Calculated properties

tetragonal InTi2Zr2 (space group I4/mmm) | r2SCAN meta-GGA | magnitude of CQ(Ti) 0.832 MHz | highest Ti NQR frequency 0.178 MHz | EFG tensor eigenvalue Vzz for In -14.4 ×10²¹ V/m² | EFG asymmetry parameter η at the In site 0.00 | magnitude of CQ(In) 269 MHz | highest In NQR frequency 44.8 MHz
monoclinic ZnCdTeSe (space group Cc) | r²SCAN+rVV10 | calculated minimum direct band gap 1.30 eV | calculated energy gap including spin-orbit interaction 1.14 eV
NaLi3Zr2S6 (space group C2/m) | r²SCAN shifted to the HSE06 gap | refractive index (589 nm, 6° from c) 2.57 | 589 nm index of refraction with vibration direction approximately normal to (100) 2.78 | index of refraction along b at a wavelength of 589 nm 2.89
Ti2Cr (space group I4/mmm) | r2SCAN meta-GGA | Fermi-level density of states 0.56 per eV per atom
monoclinic MoNbSi4 (space group C2/m) | SevenNet-l3i5 (machine-learned potential) | heat of formation -0.51 eV per atom
tetragonal Ga2CuPt4Cr (space group P4/mmm) | r2SCAN meta-GGA | D(EF) with spin-orbit interaction 0.45 per eV per atom
tetragonal Cs2GeI2Br2 (space group I4/mmm) | r²SCAN+rVV10 shifted to the HSE06 gap | calculated absorption onset energy minus bandgap 0.00 eV | energy at which direct absorption first reaches 10 per micrometre 1.64 eV | linear absorption coefficient (direct transitions, 589 nm) 15 per μm | η_max of an ideal 0.5 μm thick solar cell (direct transitions only) 33.2 %
monoclinic Ta2Mn2O7 (space group C2/m) | r²SCAN+U | EFG tensor eigenvalue Vzz for Mn -3.06 ×10²¹ V/m² | EFG asymmetry parameter η at the Mn site 0.63 | magnitude of CQ(Mn) 24.4 MHz | highest Mn NQR frequency 6.87 MHz | EFG tensor eigenvalue Vzz for Ta -6.00 ×10²¹ V/m² | EFG asymmetry parameter η at the Ta site 1
trigonal Mg2BaP2 (space group P-3m1), 300 K | r²SCAN+rVV10 | a-axis lattice thermal conductivity 7.5 W/m·K | LTC along the b-axis 7.5 W/m·K | κ_lat (c axis) 5.6 W/m·K
3C-silicon carbide (space group F-43m), H_{i}–C_{Si} center | HSE06 hybrid DFT (remark: shallow levels aren't counted) | most positive stable charge state 1 e | min. stable charge state 0 e
trigonal Al2CuCo3Hf2 (space group P3m1) | r2SCAN meta-GGA | elastic modulus c11 251 GPa | elastic modulus c12 82.7 GPa | elastic modulus c13 89.8 GPa | elastic modulus c33 259 GPa | elastic modulus c44 72.4 GPa | elastic modulus c14 3.1 GPa
trigonal manganese ferrocyanide (space group P-31m) | r2SCAN meta-GGA | Mn root mean square displacement (1D RMSD) at 0 K 0.048 angstrom | Fe root mean square displacement (1D RMSD) at 0 K 0.039 angstrom | C root mean square displacement (1D RMSD) at 0 K 0.060 angstrom | N root mean square displacement (1D RMSD) at 0 K 0.069 angstrom
rhombohedral AuPd4Mg2Te (space group R-3m) | r2SCAN meta-GGA | plasma frequency 4.57 eV | square root of the mean-square Fermi velocity 6.82 ×10⁵ m/s | ρ0 × λ 17.0 ×10⁻¹⁶ Ω m² | smallest principal plasma frequency 3.78 eV | largest principal value of ωp 4.91 eV | ρλ along the most favorable axis 15.0 ×10⁻¹⁶ Ω m²
monoclinic PuTm2Rb2S6 (space group C2/m) | r²SCAN+rVV10 shifted to the HSE06 gap | n(589 nm) nearly ⊥ ab 2.08 | refractive index n at 36° from [100] (λ = 589 nm) 2.34 | n (λ = 589 nm, E at 36° to b) 2.40
MgV4Se8 (space group C2/m) | r2SCAN meta-GGA | slope of ln(magnetic moment) vs. ln(volume) 0.23 | hydrostatic bulk modulus 45.5 GPa
tetragonal Rh2RuSc3 (space group P4/mmm) | r2SCAN meta-GGA | L* 71 | CIE 1976 a* coordinate 10 | CIE b* 8 | C* value in CIELAB color space 13